DFT results

- Cu9Al4 co-doped with Au (14 of 36 Cu sites) and Sn (8 of 16 Al sites): DFT-r2SCAN (remark: it fails the test of stability) relative formation volume -4.62 %, enthalpy of formation from the elements -0.1259 eV/atom, energy above competing phases 0.0689 eV/atom
- bulk Cu2Sb: DFT-r2SCAN relative formation volume -11.1 %, enthalpy of formation from the elements 8.58 kJ/mol, energy above competing phases 8.7 kJ/mol, Young's modulus E 108 GPa, K 102 GPa, shear modulus of elasticity 41 GPa
- In-alloyed Cu10Sn3 (In site fraction 2/6 on the Sn sublattice): DFT-r2SCAN relative formation volume -8.36 %, enthalpy of formation from the elements -0.00928 eV/atom, energy above competing phases 0.017 eV/atom
- Pb-alloyed Ag3Sn (Pb site fraction 2/6 on the Sn sublattice): DFT-r2SCAN relative formation volume -4.63 %, enthalpy of formation from the elements 0.0138 eV/atom, energy above competing phases 0.023 eV/atom
- Ga-alloyed Ni3Al4 (Ga site fraction 10/32 on the Al sublattice): DFT-r2SCAN relative formation volume -8.86 %, enthalpy of formation from the elements -0.586 eV/atom, energy above competing phases 0.0040 eV/atom
- NiIn with Cu on 6 of 12 Ni sites: DFT-r2SCAN relative formation volume -5.51 %, enthalpy of formation from the elements -0.160 eV/atom, energy above competing phases -0.0060 eV/atom
- Cu3Sn with Au on 12 of 30 Cu sites and Ga on 1 of 10 Sn sites: DFT-r2SCAN (remark: it fails the test of stability) relative formation volume -6.19 %, enthalpy of formation from the elements -0.0324 eV/atom, energy above competing phases 0.0764 eV/atom
- Cu5Sn4 co-doped with Ni (6 of 15 Cu sites) and In (2 of 12 Sn sites): DFT-r2SCAN relative formation volume -8.69 %, enthalpy of formation from the elements -0.150 eV/atom, energy above competing phases -0.0044 eV/atom
- Ag-alloyed Cu6Sn5 (Ag site fraction 2/12 on the Cu sublattice): DFT-r2SCAN relative formation volume -4.75 %, enthalpy of formation from the elements -0.0191 eV/atom, energy above competing phases 0.028 eV/atom
- Pb-alloyed PtAl2 (Pb site fraction 3/14 on the Al sublattice): DFT-r2SCAN (remark: it fails the test of stability) relative formation volume 5.59 %, enthalpy of formation from the elements -0.732 eV/atom, energy above competing phases 0.18 eV/atom
- Pb-alloyed AuAl (Pb site fraction 5/12 on the Al sublattice): DFT-r2SCAN (remark: it fails the test of stability) relative formation volume 3.88 %, enthalpy of formation from the elements -0.2239 eV/atom, energy above competing phases 0.0528 eV/atom
- bulk NiSb2: DFT-r2SCAN relative formation volume -14.0 %, enthalpy of formation from the elements -56.4 kJ/mol, energy above competing phases -6.6 kJ/mol, Young's modulus E 124 GPa, K 96 GPa, shear modulus of elasticity 48 GPa
- Zn-alloyed Ni5Ga3 (Zn site fraction 2/15 on the Ni sublattice): DFT-r2SCAN relative formation volume -16.6 %, enthalpy of formation from the elements -0.344 eV/atom, energy above competing phases 0.021 eV/atom
- Pb-alloyed AgIn2 (Pb site fraction 6/16 on the In sublattice): DFT-r2SCAN relative formation volume -2.55 %, enthalpy of formation from the elements -0.00632 eV/atom, energy above competing phases 0.029 eV/atom
- Ag-alloyed Au7In3 (Ag site fraction 21/42 on the Au sublattice): DFT-r2SCAN relative formation volume -5.57 %, enthalpy of formation from the elements -0.1490 eV/atom, energy above competing phases 0.0057 eV/atom
- In-alloyed NiZn (In site fraction 2/10 on the Zn sublattice): DFT-r2SCAN relative formation volume -9.93 %, enthalpy of formation from the elements -0.2033 eV/atom, energy above competing phases 0.0442 eV/atom
- Cu5Sn4 with Au on 7 of 15 Cu sites: DFT-r2SCAN relative formation volume -2.45 %, enthalpy of formation from the elements -0.0893 eV/atom, energy above competing phases 0.034 eV/atom
- CoZn13: DFT-r2SCAN relative formation volume -2.44 %, enthalpy of formation from the elements -65.9 kJ/mol, energy above competing phases -22.1 kJ/mol, Young's modulus E 123.500 GPa, K 103.2 GPa, shear modulus of elasticity 47.5 GPa
- Cu3Sn co-doped with Ag (6 of 30 Cu sites) and Pb (2 of 10 Sn sites): DFT-r2SCAN (remark: it fails the test of stability) relative formation volume -6.94 %, enthalpy of formation from the elements 0.0434 eV/atom, energy above competing phases 0.064 eV/atom
- Ni2Ga with Sb on 2 of 8 Ga sites: DFT-r2SCAN relative formation volume -17.0 %, enthalpy of formation from the elements -0.243 eV/atom, energy above competing phases 0.059 eV/atom
- NiZn with Ga on 3 of 10 Zn sites: DFT-r2SCAN relative formation volume -11.51 %, enthalpy of formation from the elements -0.3066 eV/atom, energy above competing phases -0.0089 eV/atom
- Cu9In4 with Sb on 6 of 16 In sites: DFT-r2SCAN (remark: it fails the test of stability) relative formation volume -9.90 %, enthalpy of formation from the elements 0.0577 eV/atom, energy above competing phases 0.12 eV/atom
- Ni-alloyed AuSn4 (Ni site fraction 2/4 on the Au sublattice): DFT-r2SCAN relative formation volume -3.09 %, enthalpy of formation from the elements -0.0900 eV/atom, energy above competing phases 0.019 eV/atom
- Ga-alloyed Pd2Al (Ga site fraction 4/8 on the Al sublattice): DFT-r2SCAN relative formation volume -8.45 %, enthalpy of formation from the elements -0.7456 eV/atom, energy above competing phases 0.0006 eV/atom